hybrid DFT (HSE06) predicts that K2SiN2 (Ibam) has a calculated VBM–CBM gap of 3.21 eV.
WC gives hexagonal Mn₅Co (P6̄2m) (shear strain of +1.5% between the [0001] and [112̄0] directions) a calculated VBM–CBM gap of 0.00 eV.